DFT results

At the r²SCAN+D3(BJ) level, Nb₄Si₃GeTe₄ in I4̄2m shows a cell volume V of 503.8 Å³, a number of formula units Z of 2 and a volume per atom of 20.99 Å³.
According to MS-PBEl, HfNbGaC in P3̄m1 has a cell volume V of 121.9 Å³ and a number of atoms in the cell of 8.
According to r2SCAN meta-GGA, Ti₂PtPdSi₄ in Pm has a cell volume V (8 atoms) of 117.9 Å³.
At the r²SCAN+D3(BJ) level, Cs2CaI2Cl2 in I4/mmm shows a cell volume V of 642.4 Å³ and a number of formula units Z of 2.
According to r2SCAN meta-GGA, Li₂PtH₂ in I4/mmm has a cell volume V (10 atoms) of 99.00 Å³.
According to HSE12s, Ta₃NbW₂Ru₂ in Pmm2 has a cell volume V of 129.0 Å³ and a number of formula units Z of 1.
According to GGA-PBE, Ag₃Pt in Pm3̄m has a cell volume V (4 atoms) of 68.23 Å³ and a volume per atom of 17.06 Å³.
At the PBE+U level, Li₃Ni₃OF₇ in R3m shows a cell volume V (hexagonal axes) of 454.4 Å³ and a number of atoms in the cell of 42.
At the PET-MAD-S 1.6 (machine-learned potential) level, Mg₂AsCl in R3m shows a cell volume V (hexagonal axes) of 316.4 Å³ and a number of atoms in the cell of 12.
According to SevenNet-0 (machine-learned potential), spinel CuTi₂S₄ has a cell volume V (Z = 8) of 1007 Å³.
According to r2SCAN meta-GGA, FePd₃ in I4/mmm has a cell volume V of 115.1 Å³, a number of formula units Z of 2 and a volume per atom of 14.39 Å³.
According to GGA-PBEsol, Sn2Cd6S7Se in P3m1 has a cell volume V of 432.7 Å³ and a number of formula units Z of 1.
According to r2SCAN meta-GGA, Pt2MnAl in P4/mmm has a cell volume V of 58.04 Å³ and a number of atoms in the cell of 4.
According to r²SCAN+rVV10, NaCaP in F4̄3m has a cell volume V of 305.8 Å³ and a number of formula units Z of 4.
According to MACE-MPA-0 (machine-learned potential), BeAg₂SnSe₄ in I4̄ has a cell volume V (16 atoms) of 400.6 Å³.
According to PET-OMAD-S (machine-learned potential), Cs₈AgAuBr₆ in Immm has a cell volume V (32 atoms) of 1498 Å³.